Simulation summary

1. amorphous Ge15Se75Te10: r2SCAN+rVV10 (remark: a learned potential made the glass) mean Born charge (Ge) 2.43 e, mean Born charge (Se) -0.58 e, mean Born charge (Te) 0.70 e
2. RhAg3Zn4 in P4/mmm, (110)-oriented surface, 10.8 Å thick film: r2SCAN+D3(BJ)-ATM work function 4.6 eV
3. InBi3 in R-3m, temperature: 300: PET-MAD, anharmonic (SCPH), static frequency at 300 K, on a structure that the potential relaxed and DFT didn't static frequency of the lowest optical mode at Γ at 300 K by SCPH in a learned potential 32 cm⁻¹
4. AgPtAuF6 in P-31c: r2SCAN shifted to the HSE06 gap with spin–orbit coupling computed onset above band gap 0.40 eV, onset of direct absorption at 10 per μm 2.92 eV, direct absorption at 589 nm 0.00 per μm, efficiency of an ideal solar cell 0.5 μm thick by direct absorption 6.7 %
5. Sr4ZrN4 in P-1: AMSET without the carriers' screening of phonons (r2SCAN's bands fitted to HSE06's, with spin-orbit coupling) mobility of holes at 600 K by AMSET 1 cm²/(V s), peak power factor with holes at 600 K by AMSET 1.7 μW/(cm K²), Seebeck coefficient with 10¹⁹ holes per cm³ at 600 K by AMSET 478 μV/K, peak figure of merit with holes at 600 K for an assumed lattice 0.10, mobility of holes at 600 K by AMSET along the second-best axis 1 cm²/(V s), rate at which polar phonons scatter holes in the pure crystal at 600 K 458.1 per ps
6. Cd7ZnTe8 in F-43m, Te on the Zn site: HSE06 hybrid DFT (remark: further charges may be stable) transition level above valence band (+2/+1) 0.09 eV, transition level below conduction band (+2/+1) 1.52 eV, transition level above valence band (+1/0) 0.39 eV, transition level below conduction band (+1/0) 1.22 eV, transition level above valence band (0/-2) 1.38 eV, transition level below conduction band (0/-2) 0.23 eV
7. BaRh4Se8 in C2/m: r2SCAN shifted to the HSE06 gap refractive index at long wavelengths 3.89, electronic permittivity 15.1, refractive index at 589 nm 4.78, birefringence at long wavelengths 0.052, birefringence at 589 nm 1.086, onset of direct absorption at 1 per μm 1.35 eV
8. MgTi4Co5 in P4/mmm: SevenNet-0 (machine-learned potential) lowest optical phonon at the zone centre (negative if imaginary) 57.58 cm⁻¹
9. LiPd2In in I4/mmm: r2SCAN meta-GGA reflectance (450 nm) 53 %, reflectance (550 nm) 60 %, reflectance (633 nm) 67 %, reflectance (650 nm) 69 %
10. RbIn(SeO4)2 in R-3: r2SCAN shifted to the HSE06 gap onset of direct absorption at 1 per μm 5.64 eV, computed onset above band gap 0.66 eV, onset of direct absorption at 10 per μm 6.24 eV, direct absorption at 589 nm 0.00 per μm, efficiency of an ideal solar cell 0.5 μm thick by direct absorption 0.0 %
11. rock salt BaSe, Li interstitial, at the chemical potential limit most favorable to the defect: r2SCAN+rVV10 with HSE06 band edges formation energy with Fermi level in mid gap -0.58 eV
12. BaRh2O4 in Pmmn: r2SCAN meta-GGA electrons per atom (filled shells, Ba 5p) 5.8, band centre from the valence band top (filled shells, Ba 5p) -12.54 eV, electrons per atom (filled shells, Rh 4d) 7.3, band centre from the valence band top (filled shells, Rh 4d) -2.35 eV, electrons per atom (filled shells, O 2p) 4.9, band centre from the valence band top (filled shells, O 2p) -4.32 eV